Calculated properties

1. I4/mmm Ba2PbO4(110) on F-43m CdTe(110): r²SCAN+rVV10 with HSE06 band edges VBO (film − the substrate) -1.65 eV, CBO (film − the substrate) -0.53 eV
2. AuAsTe4 (C2/m, no. 12), +1.5% axial strain along [100] at fixed cross-section: DFT-PBEsol lowest optical phonon frequency at Γ (imaginary shown as negative) 39.03 cm-1
3. Cr2Sr3O8 (P1, no. 1): hybrid DFT (HSE06) ion-clamped dielectric constant 3.68, refr. index 1.92, birefringence 0.015, sub-bandgap reflectance 0.099, electronic contribution to the polarizability 20.3 Å³ per formula unit
4. Ba2AlSbO6 (Fm-3m): hybrid DFT (HSE06) bulk modulus 166 GPa
5. La2NiIrO6 (P-1): r²SCAN+U Ir–O nearest-neighbor distance 1.99 Å, Ni–O nearest-neighbor distance 2.03 Å, La–O nearest-neighbor distance 2.36 Å
6. C14H10Li2O6 (P21/c): r²SCAN+rVV10 mean Bader basin volume V_Bader of Li 3.0 Å³, mean Bader basin volume V_Bader of H 4.6 Å³, mean Bader basin volume V_Bader of C 9.6 Å³, mean Bader basin volume V_Bader of O 17.8 Å³
7. C6H5BrN2 (P21/c, no. 14): r²SCAN+rVV10 mean atoms-in-molecules (AIM) charge on C 0.36 e, mean atoms-in-molecules (AIM) charge on H 0.24 e, mean atoms-in-molecules (AIM) charge on N -1.31 e, mean atoms-in-molecules (AIM) charge on Br -0.72 e
8. CuTlRbBr4 (P-1, no. 2): r²SCAN+rVV10 ΔH_f -1.00 eV atom⁻¹
9. MgCs2Te2 (Ibam, no. 72): hybrid DFT (HSE06) calculated E_g (direct) 3.38 eV
10. ZrCs2Cl4Br2 (110) surface (C2/m, no. 12), 12.7 Å thin film: DFT (LDA) surface electron affinity 2.95 eV
11. ilmenite-type MnNiO3 (R-3, no. 148): r²SCAN+U VB effective density of states at 300 K 4.8e+20 per cm³, energy offset ΔE to the next same-spin valence band 0.00 eV, separation of the valence-band edges of the two spin channels 0.08 eV
12. Cr2Li5O8 (P-1, no. 2): hybrid DFT (HSE06) calculated band gap 0.26 eV